| compound | symmetry | theory | formation energy per atom [eV per atom] |
|---|---|---|---|
| La<sub>6</sub>YGa<sub>2</sub> | C2/m | r²SCAN | -0.30 |
| Ca<sub>2</sub>Rh<sub>3</sub>Zn | R-3m | PET-MAD-S 1.6 (machine-learned potential) | -0.53 |